{"compound": "Cr₂SiB₂", "space_group": "Cmmm, orthorhombic", "method": "r²SCAN", "root-mean-square Fermi velocity [10⁵ m/s]": 3.29, "plasma frequency along a [eV]": 2.35, "plasma frequency along b [eV]": 2.62, "plasma frequency along c [eV]": 3.95}